First-principles data

Mg2ZnO3 (P4/nmm), -1.5% uniaxial strain along [100]
functional: AM05
strain-induced change in total energy: 1.949 meV/atom
σ (uniaxial, tension positive): -4.498 GPa

B20 nickel monosilicide, +2.4% uniaxial strain along [111], other dimensions held
functional: PET-OMat-S (machine-learned potential)
strain-induced change in total energy: 4.734 meV/atom
σ (uniaxial, tension positive): 5.396 GPa

InBr (Cmcm), -4.5% biaxial strain in the (010) plane, other dimensions held
functional: DFT-LDA
strain-induced change in total energy: 27.73 meV/atom
mean in-plane stress σ∥ (positive = tensile): -3.830 GPa

Li3Ag2Cu (Amm2, No. 38), -3% biaxial strain in the (001) plane
functional: MACE-MPA-0 (machine-learned potential)
strain-induced change in total energy: 6.359 meV/atom
mean in-plane stress σ∥ (positive = tensile): -2.242 GPa

SnPSe (Pnna, No. 52), -2% biaxial strain in the (001) plane
functional: rev-vdW-DF2
strain-induced change in total energy: 4.832 meV/atom
mean in-plane stress σ∥ (positive = tensile): -1.438 GPa

NaAuC2 (P4/mmm, No. 123), +2% biaxial strain in the (001) plane
functional: DFT (PBEsol)
strain-induced change in total energy: 1.969 meV/atom
mean in-plane stress σ∥ (positive = tensile): 0.958 GPa

inverse perovskite Sr3SnO, -3% biaxial strain in the (001) plane
functional: r2SCAN meta-GGA
strain-induced change in total energy: 18.45 meV/atom
mean in-plane stress σ∥ (positive = tensile): -3.808 GPa

Hf2ZrSn2Se10 (P-3m1), +2% biaxial strain in the (0001) plane
functional: rev-vdW-DF2
strain-induced change in total energy: 7.591 meV/atom
mean in-plane stress σ∥ (positive = tensile): 2.338 GPa

Sc6WO12 (R-3), +5.4% shear strain between [1-100] and [0001]
functional: DFT-LDA
strain-induced change in total energy: 9.842 meV/atom
shear stress component: 5.382 GPa

Li2LaAlO4 (I-42m), +0.8% biaxial strain in the (110) plane
functional: r2SCAN+D3(BJ)
strain-induced change in total energy: 0.832 meV/atom
mean in-plane stress σ∥ (positive = tensile): 1.479 GPa

TlCu2InCl6 (R-3, No. 148), -2.25% uniaxial strain along [11-20], other dimensions held
functional: r2SCAN meta-GGA
strain-induced change in total energy: 2.251 meV/atom
σ (uniaxial, tension positive): -0.952 GPa

Na3H2At (I4/mmm, No. 139), -2% biaxial strain in the (001) plane
functional: r2SCAN+rVV10
strain-induced change in total energy: 3.322 meV/atom
mean in-plane stress σ∥ (positive = tensile): -1.362 GPa

GeSi3 (P3m1, No. 156), -2.4% biaxial strain in the (0001) plane
functional: mBEEF
strain-induced change in total energy: 20.08 meV/atom
mean in-plane stress σ∥ (positive = tensile): -6.640 GPa

Cd3HgTl4Cl4 (I-42m, No. 121), +2.4% biaxial strain in the (001) plane, other dimensions held
functional: DFT (PBEsol)
strain-induced change in total energy: 5.862 meV/atom
mean in-plane stress σ∥ (positive = tensile): 1.320 GPa

Hf2SnSSe5 (Cm, No. 8), +3% uniaxial strain along [010]
functional: PET-OMat-S+D3(BJ) (machine-learned potential)
strain-induced change in total energy: 6.154 meV/atom
σ (uniaxial, tension positive): 2.678 GPa

silicon diselenide (SiSe2) (I-42d, No. 122), +2.4% biaxial strain in the (001) plane
functional: DFT (PBEsol)
strain-induced change in total energy: 1.477 meV/atom
mean in-plane stress σ∥ (positive = tensile): 0.445 GPa

C4H10N4O2 (P21/c, No. 14), +1.8% shear strain between [010] and [001]
functional: r2SCAN+D3(BJ)
strain-induced change in total energy: 0.053 meV/atom
shear stress component: 0.181 GPa

Hf3Al2B4 (R32, No. 155), +1.6% uniaxial strain along [1-100], other dimensions held
functional: PET-OMAD-S (machine-learned potential)
strain-induced change in total energy: 3.206 meV/atom
σ (uniaxial, tension positive): 5.156 GPa

Mo2Ni (I4/mcm, No. 140), +1.6% biaxial strain in the (001) plane
functional: PET-OMAD-S (machine-learned potential)
strain-induced change in total energy: 8.230 meV/atom
mean in-plane stress σ∥ (positive = tensile): 5.905 GPa

Mg2SnSiN4 (I-4, No. 82), -4.5% biaxial strain in the (001) plane
functional: DFT-LDA
strain-induced change in total energy: 27.60 meV/atom
mean in-plane stress σ∥ (positive = tensile): -8.751 GPa

In4Sb3Bi (P-43m), +4.5% biaxial strain in the (001) plane
functional: LDA+SOC
strain-induced change in total energy: 21.92 meV/atom
mean in-plane stress σ∥ (positive = tensile): 2.159 GPa

NaIn2GaI4 (P2/m, No. 10), -0.75% uniaxial strain along [001]
functional: TM
remark: doubtful: the differences between the cells may be largely numerical noise or rounding
strain-induced change in total energy: 0.030 meV/atom
σ (uniaxial, tension positive): -0.100 GPa

MnPt7 (I4/mmm), +1.5% uniaxial strain along [110]
functional: PET-OMat-S (machine-learned potential)
strain-induced change in total energy: 1.869 meV/atom
σ (uniaxial, tension positive): 2.467 GPa

fcc palladium, -1.6% biaxial strain in the (110) plane
functional: EAM (force field)
strain-induced change in total energy: 5.480 meV/atom
mean in-plane stress σ∥ (positive = tensile): -3.702 GPa